| Crystal | Symmetry | Method | Result |
|---|---|---|---|
| seligmannite PbCuAsS3 | - | DFT (PBEsol) | cell volume V (24 atoms) 525.4 Å³ |
| CrSnTe3 | P21/m | r2SCAN+rVV10 | cell volume (10 atoms) 290.4 Å³ |
| YZn2Ga2 | I4/mmm | DFT-LDA | unit cell volume 169.4 Å³; number of formula units Z 2; volume per atom 16.94 Å³ |
| InGa2Al2P5 | #160 | DFT (PBEsol) | cell volume (hexagonal axes) 637.8 Å³; number of atoms in the cell 30 |
| AgGaTe2 | Ama2 | DFT (PBEsol) | volume of the conventional unit cell (Z = 8) 961.1 Å³ |
| ScAsS | #164 | r2SCAN meta-GGA | volume of the conventional unit cell 136.0 Å³; number of formula units Z 2 |
| KNaMn2O4 | #59 | r2SCAN+U+rVV10 | volume of the unit cell 188.6 Å³; number of formula units Z 2; volume per atom 11.79 Å³ |
| In3GaP4 | #215 | r2SCAN+rVV10 | unit cell volume 219.4 Å³; number of atoms in the cell 8 |
| W3MoTe8 | #6 | PBE+D3(BJ) | conventional cell volume (12 atoms) 296.1 Å³ |
| MnSiTe3 | R-3 | r2SCAN+rVV10 | unit cell volume (hexagonal axes, 30 atoms) 843.3 Å³ |
| AgIn7Ga8Al16O48 | #3 | HSE06 hybrid DFT | volume of the unit cell (Z = 1) 929.6 Å³ |
| NbWCo3Ni3 | Amm2 | DFT (PBEsol) | volume of the conventional unit cell 183.5 Å³; number of atoms in the cell 16 |